Formula	Space group	Method	Result
CuMn7(PO4)12	P1	r2SCAN+U	on-site magnetic moment m_Cu 0.38 Bohr magnetons
Sr3CoTa2O9 (strontium cobalt tantalum oxide)	#164	r2SCAN+U	Co 3d electron count per atom (filled states) 7.2; centre of gravity of the occupied Co 3d states with respect to the top of the valence band -2.41 eV; Ta 5d electron count per atom (filled states) 2.4; centre of gravity of the occupied Ta 5d states with respect to the top of the valence band -4.71 eV; O 2p electron count per atom (filled states) 5.1; centre of gravity of the occupied O 2p states with respect to the top of the valence band -3.23 eV